First-principles data

Q: What does DFT (r2SCAN) give for C$_3$Cr$_2$Nb$_2$ (space group C2/m)?
A: The magnetic moment is 0.0 μ_B/atom.

Task: estimate the DFT (r2SCAN) result for Fe5Co3 (space group R-3m).
Answer: imaginary part of the interband dielectric function at 0.5 eV 15, imaginary part of the interband dielectric function at 0.75 eV 31, imaginary part of the interband dielectric function at 1 eV 36, imaginary part of the interband dielectric function at 1.25 eV 23, imaginary part of the interband dielectric function at 1.5 eV 20 and imaginary part of the interband dielectric function at 2 eV 20